First-principles data

Within r²SCAN, ScZr2Ga (P4/mmm) is found to have a unit-cell volume of 81.84 Å³ and a number of atoms in the cell of 4. NaLi2Ce3S6 (C2/m) was studied in PET-OMat-S (machine-learned potential), where its conventional cell volume (24 atoms) equals 557.7 Å³ and its volume per atom equals 23.24 Å³. Within r²SCAN, TlAgTe (F-43m) is found to have a unit-cell volume (12 atoms) of 350.6 Å³. Within PET-OMat (a learned potential that was trained on PBE), at its own relaxed structure and not DFT's, Mn5Si3-type Y5Si3 is found to have a unit-cell volume of 394.4 Å³ and a number of formula units Z of 2. MgB2S4 (P42/m) was studied in r²SCAN+rVV10, where its unit cell volume (Z = 2) equals 320.6 Å³ and its volume per atom equals 22.90 Å³. KHg2InSe4 (I222) was studied in r²SCAN+D3(BJ)-ATM, where its unit cell volume equals 487.5 Å³, its number of formula units Z equals 2 and its volume per atom equals 30.47 Å³. Within r²SCAN+rVV10, NiWO4 (P2/c) is found to have a volume of the conventional unit cell (Z = 2) of 125.9 Å³. Within SevenNet-0 (machine-learned potential), CoIn2 (I4/mcm) is found to have a cell volume (12 atoms) of 229.4 Å³ and a volume per atom of 19.12 Å³. AgTiVO5 (Pnma) was studied in r²SCAN, where its unit cell volume (Z = 4) equals 391.7 Å³ and its volume per atom equals 12.24 Å³. Within r²SCAN+rVV10, CsAgHgTe2 (C2/m) is found to have a cell volume V (Z = 4) of 722.6 Å³. Ag4CaBi2 (C2/m) was studied in GGA-PBEsol, where its cell volume V (14 atoms) equals 312.3 Å³. Within HSE, ThS (Fm-3m) is found to have a volume of the unit cell (Z = 4) of 183.8 Å³. Ca2Ge2PAs3 (C2) was studied in r²SCAN, where its unit cell volume equals 399.6 Å³ and its number of atoms in the cell equals 16. Within r²SCAN+rVV10, ZnMn3Te4 (I-42m) is found to have a cell volume (Z = 2) of 483.0 Å³. Within PET-OMat-S (machine-learned potential), LaCoAgSi2 (I-4m2) is found to have a cell volume (10 atoms) of 180.3 Å³. SrNd3Ti4O12 (Pm) was studied in r²SCAN, where its volume of the conventional unit cell equals 241.2 Å³, its number of atoms in the cell equals 20 and its volume per atom equals 12.06 Å³. Zr3Pd2Si4 (C2/m) was studied in GGA-PBEsol, where its unit-cell volume equals 294.0 Å³ and its number of atoms in the cell equals 18. Within HSE, Ba2YInSe5 (Cmc21) is found to have a unit-cell volume (Z = 4) of 1093 Å³. MoPt2Ni (P4/mmm) was studied in HSE, where its volume of the conventional unit cell (Z = 1) equals 55.69 Å³ and its volume per atom equals 13.92 Å³. Within HSE, LaTaO4 (Cmc21) is found to have a unit cell volume of 328.6 Å³ and a number of atoms in the cell of 24. MnCl2 (P2/m) was studied in GGA-PBE, where its conventional cell volume (Z = 6) equals 412.6 Å³. Ba4Ni (Fdd2) was studied in GAM, where its unit cell volume (Z = 8) equals 2188 Å³. YB3O6 (Ibam) was studied in GGA-PBEsol, where its unit cell volume equals 388.8 Å³, its number of formula units Z equals 4 and its volume per atom equals 9.719 Å³. Within r²SCAN, TaPt2B (P-3m1) is found to have a unit cell volume (72 atoms) of 956.2 Å³.